DFT-PBEsol predicts that SnTi₂Zn in No. 139 (remark: without LO-TO splitting) has a highest-frequency Γ mode without LO–TO splitting of 264 cm⁻¹. r²SCAN+U+rVV10 gives V3Br7Cl in P3m1 an average Bader charge of V of 1.55 e, an average Bader charge of Br of -0.57 e and an average Bader charge of Cl of -0.68 e. DFT-r2SCAN predicts that Ac₄Be₃O₉ in No. 39 has a calculated electronic band gap of 4.51 eV. DFT-r2SCAN predicts that SrNi4B4 in P42/n has an imaginary part of the interband dielectric function at 3 eV of 9.9 and an imaginary part of the interband dielectric function at 5 eV of 6.8. r²SCAN + spin-orbit coupling predicts that C₁₁H₉Cl₂N₃O in No. 2 has a spin-splitting energy ΔE (VB) of 0.00 meV, a valence-band linear Rashba/Dresselhaus spin-splitting coefficient of 0.00 eV Å, a conduction-band spin splitting of 0.00 meV and a spin-splitting parameter α of the conduction band of 0.00 eV Å. r²SCAN+rVV10 gives Br₅CaLiRb₂ in No. 36 an electron DOS mass mde of 1.5 m0, an effective density of states for electrons at T = 300 K of 4.7e+19 per cm³, an energy separation between the two lowest conduction bands of 0.00 eV, an effective mass of holes of 4.5 m0, a m*_DOS,h of 5.8 m0 and a hole effective density of states (Nv) at 300 K of 3.5e+20 per cm³. DFT-r2SCAN predicts that Pt₃Zn in No. 139 has a ρλ along the c-axis of 13.85 10⁻¹⁶ Ω m². DFT-r2SCAN predicts that Mg7In12Sn in R-3 has a resistivity–mean free path product along the worst axis of 16.1 ×10⁻¹⁶ Ω m². revPBE gives huntite-type B₄Fe₃GdO₁₂ a bulk modulus of 145 GPa. r²SCAN + spin-orbit coupling gives Br₄K₂Pd in No. 123 (remark: The undoped crystal's own electrons and holes change the coefficient by 10 μV/K or more up to 10¹⁸ per cm³ at 900 K, and the second set's often at heavier doping and lower temperature too. Those values hang on the gap, and on giving electrons and holes the same relaxation time. r2SCAN usually makes a gap too narrow. HSE06 gives these bands a gap of 2.42 eV) a Seebeck coefficient at zero doping and T = 900 K of -632 μV/K. r²SCAN+rVV10 gives C₅H₈Cl₈N₆O₄P₆ in No. 2 an energy above the convex hull of 194 meV per atom, an E_coh per atom of 4.14 eV per atom and a mass per unit volume of 2.05 g/cm^3. r²SCAN+U gives Sr2UNpO6 in P21/c a magnitude of the U spin magnetic moment with spin-orbit coupling of 1.56 Bohr magnetons, a magnitude of the Np spin magnetic moment with spin-orbit coupling of 2.48 Bohr magnetons and a net spin moment with SOC of 4.76 μB per formula unit. r²SCAN+rVV10 gives CaCl₅CsTl₂ in No. 71 a m*h,∥c of 0.42 m0, an a-axis hole effective mass of 2.6 m0 and a hole effective mass along [010] of 2.7 m0. DFT-r2SCAN gives F₆InLiTl in No. 149 an energy above the convex hull of 104 meV per atom, an E_coh per atom of 3.80 eV per atom, a mass per unit volume of 5.73 g/cm^3 and a formation energy with SOC of -2.521 eV per atom. DFT-r2SCAN gives ScZrB4 in P6/mmm a calculated electronic band gap of 0.00 eV. DFT-r2SCAN gives La2PtO4 in Cmce (at 600 K) a κ_lat (a axis) of 1.5 W/(m·K), a κL along b of 4.4 W/(m·K) and a lattice thermal conductivity along the c axis of 4.9 W/(m·K). DFT-r2SCAN gives InNZr₂ MAX phase a shear elastic modulus of 86 GPa and a Young's modulus (Y) of 215 GPa. SevenNet-l3i5 (machine-learned potential) gives Al₂FeSi in No. 194 a lowest zone-center optical phonon frequency (negative if imaginary) of 119.9 cm⁻¹. r²SCAN+rVV10 predicts that Ce₂S₆ScTl₃ in No. 12 has an electron effective mass of 3.50 m0. DFT-r2SCAN gives SrCuSi in P-6m2 a main component Vzz of the EFG tensor at Sr of -4.95 ×10²¹ V/m², a strontium electric field gradient (EFG) asymmetry parameter of 0.00, an absolute value of eQV_zz/h at the strontium nucleus of 36.5 MHz, a maximum strontium nuclear quadrupole resonance (NQR) frequency of 6.08 MHz, a main component Vzz of the EFG tensor at Cu of 3.41 ×10²¹ V/m² and a copper electric field gradient (EFG) asymmetry parameter of 0.00. HSE06 + spin-orbit coupling gives YB2C2 in P4/mbm a Seebeck coefficient at zero doping and T = 300 K of -4 μV/K, a Seebeck coefficient at zero doping and T = 600 K of -9 μV/K and a Seebeck coefficient at zero doping and T = 900 K of -12 μV/K. MACE-MPA-0 (machine-learned potential) predicts that ordered Sn₁.₅Si₁.₅Pb in No. 38 has a bulk modulus of 38 GPa. DFT-r2SCAN gives BiCa in No. 194 an EPC constant λ of 0.40, a percentage of the electron-phonon coupling constant λ from the three lowest branches of 52 %, a superconducting critical temperature Tc of 0.14 K, a superconducting Tc from anisotropic theory of 1.2 K, a critical temperature Tc estimated with McMillan's equation of 0.18 K and a Tc (Allen-Dynes) of 0.18 K. r²SCAN+rVV10 gives Br₃CaNa in No. 148 an electron effective mass of 0.35 m0.